DFT results

When C6H8Ag2N4O6S (1 1 -1) (P-1) (terminated by H (out of HO2), with CNO, 2 H, 2 O (out of HO2) and AgH beneath) is calculated with r2SCAN+rVV10, the surface energy per unit area is 0.3 J/m^2.

When ZnMn2GaO6 (P1) is calculated with r2SCAN+U, the mean atomic volume is 10 Å^3/atom.

When n-type conduction in Y3AlO6 (Cmc21) is calculated with r2SCAN with spin–orbit coupling, the Seebeck coefficient at 900 K and a carrier concentration of 1e+18 cm⁻³ is -749 μV K⁻¹, the Seebeck coefficient at 900 K and a carrier concentration of 1e+19 cm⁻³ is -551 μV K⁻¹, the Seebeck coefficient at 900 K and a carrier concentration of 1e+20 cm⁻³ is -355 μV K⁻¹ and the Seebeck coefficient at 900 K and a carrier concentration of 1e+21 cm⁻³ is -168 μV K⁻¹.

We ran r2SCAN on W (wolfram) (Pm-3n) and found that its averaged W self-IFC is 283 N/m.